r2SCAN+rVV10 predicts that melt-quenched amorphous In₂O₃–SnO₂–ZnO–ZrO₂ (20.5 mol% In₂O₃, 34.9 mol% SnO₂, 34.9 mol% ZnO, 9.6 mol% ZrO₂) (remark: a learned potential made the glass) has a mass per unit volume of 6.492 g/cc, an E of 115.696 GPa, an avg. CN of cations of 5.490, an average bond length of 2.100 angstrom and an E_form of -1.895 eV/atom.

r²SCAN gives Ni₂Nb [Immm, orthorhombic] a crystal density of 9.063 g/cc, an average distance from each atom to its closest neighbor of 2.571 angstrom, a lattice parameter a of 2.804 angstrom, a b of 3.488 angstrom, a unit cell dimension c of 7.878 angstrom and a mean distance d_avg of the 12 nearest atoms from the Ni site of 2.632 angstrom.

r2SCAN+D3(BJ) predicts that GaAl₃Te₂SeS [Cm, monoclinic] has a crystal density of 3.891 g/cc, an average distance from each atom to its closest neighbor of 2.454 angstrom, a lattice parameter a of 17.27 angstrom, a b of 3.876 angstrom, a unit cell dimension c of 6.681 angstrom and an angle between the a and c axes of the conventional cell of 99.41 °.

r²SCAN gives FePTe [P2₁/c, monoclinic] a crystal density of 7.16 g/cc, a formation energy with respect to competing phases of 74 meV per atom and a cohesive energy (E_coh) of 3.67 eV/atom.

r²SCAN predicts that SnCa₄O₅ [Pmm2, orthorhombic] has a crystal density of 3.96 g/cc, a formation energy with respect to competing phases of 69 meV per atom, a cohesive energy (E_coh) of 5.40 eV/atom and a DOS at E_F of 0.02 per eV per atom.

r²SCAN gives quartz-type GeO₂ a crystal density of 4.26 g/cc and a cohesive energy (E_coh) of 4.95 eV/atom. In experiments on it, the density is 4.2797 g/cm³ (α-quartz type, 299 K, X-ray density) and the cohesive energy is 4.9094 eV per atom (hexagonal, 0 K).

r2SCAN+rVV10 gives melt-quenched amorphous HfO₂–SrO–Al₂O₃–BaO (53.3 mol% HfO₂, 24.4 mol% SrO, 11.1 mol% Al₂O₃, 11.1 mol% BaO) (remark: a learned potential made the glass) a volumetric mass density of 6.60 g/cc.

r²SCAN gives Zn₃HgSe₃S [R3m, rhombohedral] a crystal density of 5.89 g/cc, a formation energy with respect to competing phases of 34 meV per atom and a cohesive energy (E_coh) of 2.63 eV/atom.

r²SCAN predicts that FeCa₂LiN₂ [P4₂/mnm, tetragonal] has a crystal density of 3.01 g/cc, a formation energy with respect to competing phases of 1 meV per atom and a cohesive energy (E_coh) of 4.09 eV/atom.

r2SCAN+rVV10 predicts that amorphous Zn60Ga15Sn14In11 oxide (remark: a learned potential made the glass) has a volumetric mass density of 5.99 g/cc.

r²SCAN gives Zn₃Mg₂S₂Se₃ [R3m, rhombohedral] a crystal density of 3.985 g/cc, an average distance from each atom to its closest neighbor of 2.425 angstrom, a lattice parameter a of 4.003 angstrom, a unit cell dimension c of 49.18 angstrom and a mean distance d_avg of the 4 nearest atoms from the Mg site of 2.486 angstrom.

r2SCAN+rVV10 predicts that amorphous Zr55Hf33Al12 oxynitride with 36% N (remark: a learned potential made the glass) has a mass per unit volume of 6.746 g/cc, an E of 148.286 GPa, an avg. CN of cations of 5.787, an average bond length of 2.110 angstrom and an E_form of -2.853 eV/atom.

r²SCAN gives TcSrO₃ [Cmc2₁, orthorhombic] a crystal density of 6.16 g/cc, a formation energy with respect to competing phases of 22 meV per atom and a cohesive energy (E_coh) of 5.72 eV/atom.

r²SCAN gives chalcopyrite AlAgS₂ [I4̄2d, tetragonal] a crystal density of 3.903 g/cc, an average distance from each atom to its closest neighbor of 2.333 angstrom, a lattice parameter a of 5.723 angstrom, a unit cell dimension c of 10.34 angstrom and a mean distance d_avg of the 4 nearest atoms from the Ag site of 2.564 angstrom. Measurements on it find a density of 3.94 g/cm³ (chalcopyrite) and a = 5.707, c = 10.28 Å (chalcopyrite, 298 K).

r2SCAN+rVV10 gives melt-quenched amorphous SiO₂–Al₂O₃–P₂O₅ (80.2 mol% SiO₂, 15.6 mol% Al₂O₃, 4.2 mol% P₂O₅) (remark: a learned potential made the glass) a mass per unit volume of 2.221 g/cc, an E of 68.369 GPa, an avg. CN of cations of 4.014, an average bond length of 1.646 angstrom and an E_form of -2.950 eV/atom.

r²SCAN gives Cr₃Ti₂ [I4/mmm, tetragonal] a crystal density of 6.298 g/cc, an average distance from each atom to its closest neighbor of 2.505 angstrom, a lattice parameter a of 2.950 angstrom, a unit cell dimension c of 15.25 angstrom and a mean distance d_avg of the 14 nearest atoms from the Ti site of 2.772 angstrom.